| formula | space group | case | functional | remark | result |
|---|---|---|---|---|---|
| Ga(IO3)3 | P63 | O vacancy, site 6c at 0.05 0.22 0.89, in equilibrium with the phases into which the crystal would decompose | r2SCAN with HSE06 band edges | further charges may be stable | midgap formation energy 1.17 eV |
| Y2Rh2Cu | Immm | - | r2SCAN | - | closest Rh–Cu contact distance 2.56 Å; closest Y–Rh contact distance 2.83 Å |
| K3CdH5 | I4/mcm | - | mBEEF | - | orientationally averaged effective hole mass (harmonic average) 3.101 m0 |
| RbInMo2O8 | P-3m1 | - | r2SCAN | has imaginary modes | softest phonon mode frequency (negative if unstable) -23 cm^-1; high-frequency edge of the phonon DOS 990 cm^-1 |